DFT results

| compound | space group | system | method | remark | result |
|---|---|---|---|---|---|
| C<sub>4</sub>H<sub>4</sub>N<sub>6</sub>S<sub>4</sub>Zn | P2<sub>1</sub>2<sub>1</sub>2<sub>1</sub> | - | r²SCAN+rVV10 | - | number of electrons in occupied 1s states per H atom 0.5; occupied H 1s band centre relative to the VBM -8.25 eV; number of electrons in occupied 3p states per S atom 4.2; occupied S 3p band centre relative to the VBM -2.91 eV |
| ZrNiBi | F-43m | - | DFT (LDA) | - | mean density of states in a window of roughly ±0.2 eV centred on E<sub>F</sub> 0.669 states/eV per atom; avg. Fermi velocity v<sub>F</sub> 4.352 10⁵ m/s |
| trigonal LiNbO<sub>3</sub> | - | substitutional As impurity at the Nb site (AsNb) | DD-RSH-CAM | - | E(2+/4+) - E<sub>VBM</sub> 2.19 eV; E<sub>CBM</sub> - E(2+/4+) 4.02 eV; E(0/2+) - E<sub>VBM</sub> 2.20 eV; E<sub>CBM</sub> - E(0/2+) 4.00 eV; E(2-/0) - E<sub>VBM</sub> 4.45 eV; E<sub>CBM</sub> - E(2-/0) 1.76 eV |
| CdCN<sub>2</sub> | R-3m | - | DFT-PBEsol | doubtful: differences from other cells or methods may come from unequal k-meshes, smearings or other settings; without LO-TO splitting | maximum zone-center phonon frequency (no LO-TO splitting) 2051 cm^-1 |
| Sr<sub>2</sub>Ti<sub>6</sub>O<sub>13</sub> | C2/m | neutral O vacancy (VO), 2a site (0, 0, 0), O-rich conditions | r²SCAN+U | - | energy of formation 5.73 eV |
| cubic Laves phase YPt<sub>2</sub>(111)/indium monoselenide (0001) (P6<sub>3</sub>/mmc) | - | - | r²SCAN+rVV10 | this method failed a lab check: work of separation | work of separation 1.48 J m⁻² |
| MoBe<sub>3</sub> | R-3m | - | DFT-r2SCAN | - | formation energy per atom -0.26 eV per atom |
| ordered Al<sub>0.75</sub>Ga<sub>0.25</sub>P<sub>0.25</sub>As<sub>0.25</sub>Sb<sub>0.5</sub> | Amm2 | - | DFT-PBEsol | - | mean atomic volume 25.2 Å^3/atom |
| Y<sub>3</sub>Fe | Cmcm | - | DFT-r2SCAN | - | B<sub>0</sub> 46 GPa |
| BaCu<sub>3</sub>InS<sub>4</sub> | Ama2 | - | DFT-r2SCAN | - | strongest infrared line wavenumber 209 cm^-1; intensity of the strongest IR band 419 km/mol; summed IR intensity ΣI_IR 2015 km/mol; highest longitudinal-optic (LO) polar mode frequency 344 cm^-1 |
| Zr<sub>2</sub>CuZn | Fm-3m | - | DFT-r2SCAN | the magnetic order is undecided | net magnetic moment μ 0.00 μ_B/atom |
| TiVSnC | P-3m1 | - | DFT-r2SCAN | - | shear modulus 92.2 GPa; Young's modulus 229 GPa; Poisson's ratio ν 0.24; theoretical density 6.73 g cm⁻³; B 150 GPa; universal anisotropy factor A<sub>U</sub> 0.04 |
| V<sub>3</sub>Ni<sub>4</sub> | I4/mmm | - | MACE-MPA-0 (machine-learned potential) | - | softest optical mode frequency at q = 0 (negative if unstable) 100.3 cm^-1 |
| KLiThBr<sub>6</sub> | P-31c | - | DFT-HSE06 | - | calculated band gap E<sub>g</sub> 5.63 eV |
| AgBiCu2F8 | I422 | - | DFT-r2SCAN | - | Pugh ratio (K/G) 3.85; compressional wave velocity 4.14 km s⁻¹; transverse elastic wave velocity v<sub>t</sub> 1.82 km s⁻¹; average sound velocity 2.05 km s⁻¹; Debye temp. 257 K; κ<sub>min</sub> 0.77 W/(m·K) |
| FeCo<sub>2</sub>Al<sub>4</sub> | I4/mmm | - | DFT-PBEsol | - | elastic tensor component C<sub>13</sub> 105.6 GPa; elastic tensor component C<sub>33</sub> 251.5 GPa; elastic tensor component C<sub>44</sub> 116.5 GPa; highest spin magnetic moment among all atomic sites 0.095 μ_B; ν<sub>H</sub> 0.236; polycrystalline longitudinal elastic wave velocity v<sub>l</sub> 7.544 km s⁻¹ |
| La<sub>2</sub>CoAgC | P4/mmm | - | DFT-r2SCAN | - | number of electrons in occupied 4d states per Ag atom 9.7; DOS-weighted average of E − E<sub>F</sub> over occupied Ag 4d states -5.25 eV; number of electrons in occupied 2p states per C atom 3.3; DOS-weighted average of E − E<sub>F</sub> over occupied C 2p states -3.00 eV |
| Ag<sub>2</sub>IF·H<sub>2</sub>O | P2<sub>1</sub> | - | r²SCAN with spin–orbit coupling | - | undoped electrical conductivity over relaxation time along the best-conducting direction at 900 K 0.0012 ×10¹⁸ per Ω m s; undoped electrical conductivity normalised by relaxation time τ (second principal axis, 900 K) 0.00094 ×10¹⁸ per Ω m s; intrinsic conductivity per relaxation time σ/τ at 900 K along the least conductive axis 0.00042 ×10¹⁸ per Ω m s |
| LaZrBi | P4/nmm | - | MACE-MPA-0 (machine-learned potential) | - | softest optical mode frequency at q = 0 (negative if unstable) 49.27 cm^-1 |
| MgFeF4 | P-1 | - | r²SCAN+U shifted to the HSE06 gap | - | refractive index for 589 nm light polarised at an angle of 51° to the b-axis 1.47; principal refractive index at 589 nm (39° from a) 1.49; principal refractive index at 589 nm (axis inclined 8° to c) 1.49 |
| CoSn<sub>2</sub>Si<sub>2</sub> | C2/m | - | r²SCAN+rVV10 | - | mean density of states in a window of roughly ±0.2 eV centred on E<sub>F</sub> 0.433 states/eV per atom |
| CeAgCl<sub>6</sub> | C2/m | - | r²SCAN+rVV10 shifted to the HSE06 gap | - | zero-frequency electronic refractive index 2.15; ion-clamped dielectric constant 4.63; refractive index n (λ = 589 nm) 2.24; long-wavelength Δn 0.480; Δn(589 nm) 0.359; direct absorption onset at α = 1 μm⁻¹ 1.59 eV |
| NaAlTe<sub>2</sub> | I-42d | - | DFT-HSE06 | - | calculated band gap E<sub>g</sub> 3.09 eV |
| Mg6ZnIn2 | P-62m | - | DFT-r2SCAN | - | ε′(633 nm) -31; imaginary part of the dielectric function at 633 nm 30 |